Calculated properties

Calculations on RhBiSb (P2$_1$/c, monoclinic) with r2SCAN meta-GGA yield an E_above_hull of 29 meV per atom, a cohesive energy (E$_{coh}$) of 3.77 eV atom⁻¹, a D(E$_F$) of 0.13 per eV per atom, a band-structure Sommerfeld coefficient γ$_{band}$ of 0.90 mJ/(mol K²), a calculated density of 10.24 g/cm3 and a formation energy per atom including spin-orbit coupling of -0.314 eV atom⁻¹.
Calculations on Ti$_4$Rh$_5$Pt$_4$ (I4/m, tetragonal) with r2SCAN meta-GGA yield an E_above_hull of 40 meV per atom, a cohesive energy (E$_{coh}$) of 6.12 eV atom⁻¹, a D(E$_F$) of 0.63 per eV per atom, a band-structure Sommerfeld coefficient γ$_{band}$ of 19.2 mJ/(mol K²), a calculated density of 12.97 g/cm3 and a formation energy per atom including spin-orbit coupling of -0.831 eV atom⁻¹.
Calculations on Hf$_4$Fe$_3$Ru (P4/mmm, tetragonal) with r2SCAN meta-GGA yield an E_above_hull of 48 meV per atom, a cohesive energy (E$_{coh}$) of 6.03 eV atom⁻¹, a D(E$_F$) of 0.23 per eV per atom, a band-structure Sommerfeld coefficient γ$_{band}$ of 4.24 mJ/(mol K²), a calculated density of 12.89 g/cm3 and a formation energy per atom including spin-orbit coupling of -0.324 eV atom⁻¹.
With r2SCAN meta-GGA, we obtain for HfTiAu$_4$ (P4/mmm, tetragonal) an E_above_hull of 4 meV per atom, a cohesive energy (E$_{coh}$) of 4.66 eV atom⁻¹, a D(E$_F$) of 0.41 per eV per atom, a band-structure Sommerfeld coefficient γ$_{band}$ of 5.88 mJ/(mol K²), a calculated density of 15.89 g/cm3 and a formation energy per atom including spin-orbit coupling of -0.574 eV atom⁻¹.